Simulation summary

Crystal & Symmetry & System & Method & Result \\
\hline
CuScS$_2$ & C2/m & - & r2SCAN & nearest neighbours (Cu–S) 2.29 Å; nearest neighbours (Sc–S) 2.58 Å \\
Ti$_3$B$_2$ & P4/mbm & (110) surface, a half-occupied layer of Ti termination above Ti & r2SCAN & moment within spheres of topmost atoms (Ti) 0.91 μB \\
orthorhombic InGaN$_2$(010) [wurtzite (10-10)] covered by rhombohedral B$_{13}$C$_2$(0001) & - & - & r²SCAN+rVV10 & shortest distance across 1.47 Å \\
Co$_8$Ge & I4/mmm & - & PET-OMat-S (machine-learned potential) & energy of formation -0.03 eV per atom \\
Li3AlN2 & Ia-3 & Li on Al's site & r²SCAN with HSE06 band edges & zero phonon line (electron capture at charge -1) 2.27 eV; relaxation energy (electron capture at charge -1) 0.59 eV; mean phonon energy (electron capture at charge -1) 78 meV; lower bound on the Huang Rhys factor (electron capture at charge -1) 7.5; classical barrier to nonradiative capture (electron capture at charge -1) 1.21 eV; emission peak if radiative (electron capture at charge -1) 1.68 eV \\
silver aluminum selenide & P$\bar{4}$m2 & - & r2SCAN & lowest optical phonon at the zone centre (negative if imaginary) 47.92 cm⁻¹; mean lattice thermal conductivity at 300 K 1.757 W/(m K); lattice thermal conductivity across the c axis at 300 K 2.071 W/(m K); lattice thermal conductivity along the c axis at 300 K 1.128 W/(m K); mean lattice thermal conductivity at 300 K with a single isotope of each element 1.766 W/(m K) \\
EuRuO4 & Pbcn & - & HSE06 & calculated least direct gap 2.52 eV \\
Hf$_3$Mn$_2$Cu & P4/mmm & - & r2SCAN & permittivity at 633 nm (ε1) -0.48; permittivity at 633 nm (ε2) 11 \\